First-principles data

Ag9Zn (Pmmm) by DFT-r2SCAN -> unit cell volume 169.7 Å³, number of formula units Z 1
hexagonal titanium nitride (P6̄2m, no. 189) by GFN1-xTB (tight binding) -> unit cell volume (Z = 3) 58.75 Å³
La5Pb3Br (P63/mcm) by DFT-r2SCAN -> unit cell volume (18 atoms) 586.0 Å³
monoclinic tin(IV) bromide (P2₁/c, no. 14) by r2SCAN+rVV10 -> unit cell volume 709.2 Å³, number of atoms in the cell 20
orthorhombic TiIrPtNi (Pmmm, no. 47) by DFT-PBEsol -> unit cell volume 53.73 Å³, number of formula units Z 1
LuNi (Pnma) by r2SCAN0 -> unit cell volume (8 atoms) 148.5 Å³
tetragonal Nb₄Ru₅Zn (P4/mmm, no. 123) by MACE-MPA-0 (machine-learned potential) -> unit cell volume (10 atoms) 157.0 Å³, volume per atom 15.70 Å³
tetragonal Cs₃ZnCl₅ (I4/mcm, no. 140) by DFT-PBE -> unit cell volume 1321 Å³, number of formula units Z 4, volume per atom 36.70 Å³
Ge2TeSe (Pm) by DFT-r2SCAN -> unit cell volume 105.1 Å³, number of formula units Z 1
monoclinic scandium(III) selenide (P2₁/m, no. 11) by DFT-HSE06 -> unit cell volume 247.8 Å³, number of formula units Z 2, volume per atom 24.78 Å³
orthorhombic CaYRhGa (Amm2, no. 38) by PET-OMAD-S (machine-learned potential) -> unit cell volume 180.0 Å³, number of formula units Z 2, volume per atom 22.50 Å³
MgGaAl (I4mm) by SCAN -> unit cell volume 108.3 Å³, number of formula units Z 2
LiNbO3-type zinc metatitanate by DFT-r2SCAN -> unit cell volume (hexagonal axes) 308.8 Å³, number of atoms in the cell 30, volume per atom 10.29 Å³
orthorhombic Ga₂GeO₅ (Cmcm, no. 63) by MACE-MPA-0 (machine-learned potential) -> unit cell volume (32 atoms) 354.1 Å³
cubic Mo₄MnGaSe₈ (F4̄3m, no. 216) by DFT-PBEsol -> unit cell volume 1135 Å³, number of formula units Z 4
cubic ZnCd₃O₄ (Pm3̄m, no. 221) by MACE-MPA-0 (machine-learned potential) -> unit cell volume 102.8 Å³, number of formula units Z 1
triclinic ZnCdGe₂As₄ (P1, no. 1) by DFT-PBEsol -> unit cell volume 567.5 Å³, number of formula units Z 3, volume per atom 23.64 Å³
monoclinic TiTaSi₂ (P2/m, no. 10) by r2SCAN+SOC -> unit cell volume (Z = 1) 61.09 Å³, volume per atom 15.27 Å³
orthorhombic InGa₄N₅ (Imm2, no. 44) by PET-OMat-S (machine-learned potential) -> unit cell volume 250.9 Å³, number of formula units Z 2, volume per atom 12.54 Å³
monoclinic CsRb₂ScCl₆ (P2₁/c, no. 14) by r2SCAN+rVV10 -> unit cell volume (20 atoms) 653.0 Å³
wurtzite magnesium telluride by PET-OMAD-S (machine-learned potential) -> unit cell volume 133.3 Å³, number of atoms in the cell 4, volume per atom 33.34 Å³
HfZrTi2Se8 (C2/m) by rVV10 -> unit cell volume 580.4 Å³, number of formula units Z 2
orthorhombic NbSnSb (Fddd, no. 70) by DFT-r2SCAN -> unit cell volume 1066 Å³, number of formula units Z 16
tetragonal YPd₅Hg₄ (I4/mmm, no. 139) by DFT-r2SCAN -> unit cell volume (20 atoms) 383.6 Å³
tetragonal CdAgCu₂ (P4/mmm, no. 123) by DFT-PBEsol (remark: doubtful) -> unit cell volume 58.90 Å³, number of formula units Z 1
trigonal gadolinium oxyselenide (P3̄m1, no. 164) by DFT-r2SCAN -> unit cell volume (5 atoms) 90.20 Å³
orthorhombic Fr₂MgTe₂ (Ibam, no. 72) by DFT-PBEsol -> unit cell volume (Z = 4) 903.0 Å³
elpasolite Cs₂NaYBr₆ (Fm3̄m, no. 225) by rSCAN -> unit cell volume 1448 Å³, number of atoms in the cell 40
RePtMo2S8 (P-6m2) by BEEF-vdW -> unit cell volume 240.2 Å³, number of formula units Z 1
Zn2Ga2S5 (P1) by DFT-r2SCAN -> unit cell volume (Z = 2) 374.6 Å³
orthorhombic Zr₃CoGe₂ (Pnma, no. 62) by DFT-PBEsol -> unit cell volume 428.1 Å³, number of formula units Z 4, volume per atom 17.84 Å³
Fe4CuNi2 (R-3m) by PET-OMat-S (machine-learned potential) -> unit cell volume (hexagonal axes, 21 atoms) 243.1 Å³, volume per atom 11.58 Å³